Computed values

We ran r²SCAN on marcasite-type ruthenium ditelluride and found that its single-axis r.m.s. amplitude of vibration of Ru at 0 K is 3.1 pm, its single-axis r.m.s. amplitude of vibration of Ru at 300 K is 5.7 pm, its single-axis r.m.s. amplitude of vibration of Te at 0 K is 3.1 pm and its single-axis r.m.s. amplitude of vibration of Te at 300 K is 6.2 pm. We ran r²SCAN on CdGaSbTe (space group R3m) and found that its single-axis r.m.s. amplitude of vibration of Ga at 0 K is 4.7 pm, its single-axis r.m.s. amplitude of vibration of Ga at 300 K is 11.8 pm, its single-axis r.m.s. amplitude of vibration of Cd at 0 K is 4.8 pm, its single-axis r.m.s. amplitude of vibration of Cd at 300 K is 14.9 pm, its single-axis r.m.s. amplitude of vibration of Sb at 0 K is 4.0 pm and its single-axis r.m.s. amplitude of vibration of Sb at 300 K is 11.0 pm.